1. LaAg2In2 in I4/mmm: r²SCAN reflectance (450 nm) 39 %, reflectance (550 nm) 52 %, reflectance (633 nm) 59 %, reflectance (650 nm) 59 %